[r²SCAN] ε-Ag3Sn, nickel dissolved at low concentration: heat of solution of Ni = 0.46 eV, heat of solution of Ni at saturation = 0.88 eV, change of volume by one atom of Ni = -8.1 Å³, binding energy of Ni with a vacancy = 0.21 eV